r2SCAN+rVV10 predicts that amorphous B46H27N27 at 2.744 g/cm³ (remark: a learned potential made the glass; the glass is under strong stress) has an average Z*(B) of 1.17 e, an average Z*(H) of 0.06 e and an average Z*(N) of -2.04 e.